Within DFT (r2SCAN), EuPb3 in Pm-3m is found to have a calculated energy gap of 0.00 eV.
Al2Ga5 in P4/mbm was studied in DFT (r2SCAN), where its Ga-4s N(EF) per eV per Ga atom equals 0.092, its Ga-4p N(EF) per eV per Ga atom equals 0.26 and its Al-3p N(EF) per eV per Al atom equals 0.16.
MgO3Zn2 in I4/mmm (+0.8% (001) biaxial strain) was studied in DFT-PBEsol, where its wavenumber of the lowest-lying optical phonon at the Brillouin zone centre (negative if imaginary) equals 123.2 cm⁻¹, its lattice thermal conductivity at 300 K, averaged over x, y and z equals 11.17 W m-1 K-1, its κL (⊥ c, 300 K) equals 12.18 W m-1 K-1 and its directionally averaged lattice thermal conductivity at 300 K without isotope scattering equals 11.30 W m-1 K-1.
Within r2SCAN+rVV10, Cs2Mn3Te4 in Ibam is found to have a formation energy per atom of -0.95 eV/atom.
Ag6InBi in Pmm2 was studied in DFT (r2SCAN), where its unscreened plasma energy of the conduction electrons equals 5.67 eV, its minimum unscreened ħω_p over polarizations equals 5.10 eV, its LSPR quality factor −ε′/ε″ (λ = 633 nm) equals 0.80, its percentage of solar radiation absorbed by an opaque slab equals 30 %, its light transmittance τv of a 10 nm layer equals 24 % and its width of the energy range where the principal components of Re ε differ in sign equals 0.00 eV.
ordered Ga0.5In0.5S in R-3m was studied in optB88-vdW, where its wavenumber of the lowest-lying optical phonon at the Brillouin zone centre (negative if imaginary) equals 22.03 cm⁻¹.
Cr3V4W in Pmmm was studied in DFT (r2SCAN), where its 450 nm reflectance equals 57 %, its 550 nm reflectance equals 55 %, its 633 nm reflectance equals 54 % and its 650 nm reflectance equals 53 %.
the junction between InxGa1−xP (x = 0.5625) and Al0.25Ga0.75As0.5P0.5, pseudomorphic on GaAs(001) was studied in HSE06 + spin-orbit coupling, where its band offset CBM(second layer) − CBM(first layer) equals 0.112 eV, its band offset VBM(first layer) − VBM(second layer) equals -0.139 eV, its calculated bandgap of the first layer equals 1.835 eV and its calculated bandgap of the second layer equals 1.807 eV.
Within DFT (r2SCAN), Pt9SbSc2 in P4/mmm is found to have a formation energy per atom of -0.82 eV/atom.
Within DFT (r2SCAN), AsPd8Si2 in C2/m is found to have a CIELAB lightness of 78, a CIE a* of -2, a b* value of 4 and a chroma in the CIE L*a*b* colour space of 4.
Cu2Ga2HfZr in P-6m2 (superlattice, 2/2 stacking) was studied in OFR2, where its formation energy per atom equals -0.44 eV/atom.
Within r2SCAN+rVV10, C6H8BKN4 in Cmc21 is found to have a bulk modulus B0 of 12 GPa.
AlGd3O in P-4m2 was studied in DFT-PBEsol, where its lattice constant a equals 4.726 Å, its length of lattice vector c equals 4.728 Å, its crystallographic density Dx equals 8.094 g cm⁻³ and its mean nearest-neighbour distance equals 2.558 Å.
Within DFT (r2SCAN), Ba2F4MoO3 in Cc is found to have a position of the strongest infrared absorption band of 642 cm⁻¹, an integrated intensity of the strongest infrared absorption band of 1941 km/mol, a summed IR intensity ΣI_IR of 6059 km/mol and a wavenumber of the highest-lying longitudinal polar phonon of 952 cm⁻¹.
Ga7N5P2 in I-4m2 was studied in PET-MAD-S 1.6 (machine-learned potential), where its formation energy per atom equals -0.45 eV/atom.
Within DFT (r2SCAN), P6Pd20Y3 in Fm-3m is found to have a volume-specific absorption cross-section σ_abs/V of a small sphere in H₂O (400–700 nm) of 19 μm²/μm³ and a volume-specific absorption cross-section σ_abs/V of a small sphere in H₂O (700–1350 nm) of 6.0 μm²/μm³.